First-principles data

Q: What does WC give for Ga$_4$In$_2$PAs$_5$ (#156)?
A: The volume of the conventional unit cell (Z = 1) is 293.8 Å³.

Q: What does r²SCAN give for ZrHf$_3$CN$_3$ (#221)?
A: The volume of the conventional unit cell (8 atoms) is 95.36 Å³.

Q: What does PBEsol give for AuRb$_3$KICl$_2$ (#6)?
A: The volume of the conventional unit cell (8 atoms) is 306.8 Å³ and the volume per atom is 38.35 Å³.

Q: What does r²SCAN give for ordered Si$_{0.5}$Ge$_{0.5}$ (#164)?
A: The volume of the conventional unit cell is 170.4 Å³ and the number of atoms in the cell is 8.

Q: What does r2SCAN+D3(BJ) give for ZnAs$_2$F$_{12}$ (#2)?
A: The volume of the conventional unit cell (15 atoms) is 177.0 Å³.

Q: What does r²SCAN give for GeTa$_2$O$_6$ (#15)?
A: The volume of the conventional unit cell (Z = 4) is 453.6 Å³.

Task: estimate the LDA result for cubic perovskite cesium cadmium fluoride.
Answer: volume of the conventional unit cell 85.92 Å³ and number of formula units Z 1

Q: What does PBEsol give for Zn$_2$MgSSe$_2$ (#156)?
A: The volume of the conventional unit cell (Z = 1) is 134.4 Å³ and the volume per atom is 22.41 Å³.

Q: What does PBE+D3(BJ) give for WSTe (#164)?
A: The volume of the conventional unit cell (Z = 2) is 124.0 Å³.

Q: What does PET-OMAD-S (machine-learned potential) give for ordered Ta$_{0.25}$Nb$_{0.75}$S$_2$ (#71)?
A: The volume of the conventional unit cell (24 atoms) is 469.9 Å³.

Q: What does PBEsol give for ZnSnGe$_2$O$_6$ (#15)?
A: The volume of the conventional unit cell (Z = 4) is 588.1 Å³ and the volume per atom is 14.70 Å³.

Task: estimate the LDA result for Mo2F5 (C2/c).
Answer: volume of the conventional unit cell (28 atoms) 326.5 Å³